Calculated properties

Compound & Symmetry & System & Method & Sommerfeld coefficient [mJ/(mol K²)] \\
\hline
Ru₂Pt₃Ag₃ & No. 25 & - & PBEsol+DMFT & 49.256 \\
SrMnHgGa2 & P4/mmm & - & PBEsol+DMFT & 31.485 \\
Zr₂NiAu & No. 26 & - & PBEsol+DMFT & 10.712 \\
SrZrPd₂ & No. 123 & (001) in-plane biaxial strain of -1.5% & PBEsol+DMFT & 5.760 \\
CaPdPtGa₂ & No. 119 & in the unit cell of CaPdCuGa₂ & PBEsol+DMFT & 5.445 \\
B2 cobalt aluminide (CoAl) & - & (111) in-plane biaxial strain of +1% & PBEsol+DMFT & 2.198 \\
CoV & Pm-3m & - & PBEsol+DMFT & 29.24 \\
(111)-oriented vanadium surface (V) & No. 229 & 3.4 Å thin film & PBEsol+DMFT & 3.629 \\
Ni3Au2Ga2 & C2/m & on the lattice of Pd3Au2Ga2 & PBEsol+DMFT & 13.783 \\
Ba₂NiCuAs₂ & No. 187 & - & PBEsol+DMFT & 7.650 \\
FeRuB₂ & No. 44 & - & PBEsol+DMFT & 5.348 \\
TaRh2Al & P4/mmm & - & PBEsol+DMFT & 4.700 \\
TiCd₂ & No. 191 & - & PBEsol+DMFT & 14.568 \\
TiVSn₂S₈ & No. 10 & (001) in-plane biaxial strain of +2% & PBEsol+DMFT & 32.48 \\
Co3PtNi3 & P63/m & (0001) surface, 4.1 Å film & PBEsol+DMFT & 266.91 \\
WMn₂Pt & No. 123 & - & PBEsol+DMFT & 27.652 \\
Co₂Pt₂NiAl & No. 12 & +3% strain along the [001] axis, no transverse cell relaxation & PBEsol+DMFT & 82.74 \\
Nb₃C₂ & No. 127 & in the unit cell of Nb₃B₂ & PBEsol+DMFT & 5.550 \\
TiMo₅ & No. 164 & - & PBEsol+DMFT & 8.094 \\
TaPt₂Ni & No. 139 & +1% axial strain in the [001] direction & PBEsol+DMFT & 4.616 \\
Cr₂IrRh & No. 123 & - & PBEsol+DMFT & 13.080 \\
DyCoSi & P4/nmm & - & PBEsol+DMFT & 9.570 \\
MoPt₂ & No. 71 & -3% axial strain in the [010] direction & PBEsol+DMFT & 4.701 \\
WC-type ruthenium monoboride (RuB) & - & pressurized to 6 GPa & PBEsol+DMFT & 1.334 \\